First-principles data

| Compound | Space group | Functional | Result |
|---|---|---|---|
| Li3TlSnSe4 | P-43m | DFT-r2SCAN | cell volume 267.4 Å³; number of formula units Z 1; volume per atom 29.71 Å³ |
| tetragonal TbCo2Ge2 | #139 | DFT (LDA) | cell volume (Z = 2) 148.4 Å³ |
| monoclinic Ti3F6Br4Cl2 | #12 | optB88-vdW | cell volume (Z = 2) 721.2 Å³; volume per atom 24.04 Å³ |
| Sm2Hg2W3O12(SO4) | P1 | r²SCAN+rVV10 | cell volume 342.2 Å³; number of formula units Z 1 |
| tetragonal Mg2CdHgTe4 | #82 | DFT-PBEsol | cell volume 542.1 Å³; number of atoms in the cell 16 |
| cubic Cd6MnO8 | #225 | DFT-r2SCAN | cell volume 793.8 Å³; number of atoms in the cell 60 |
| monoclinic Ti2Pd2SnGe | #6 | DFT-r2SCAN | cell volume (24 atoms) 442.3 Å³ |
| Cu3GaS4 | I-42m | DFT-r2SCAN | cell volume (16 atoms) 288.2 Å³ |